First-principles data

Compound	Space group	Method	Volume of the unit cell [Å³]	Number of atoms in the cell
CaMg4Sc intermetallic	F-43m	MACE-MPA-0 (machine-learned potential)	623.0	24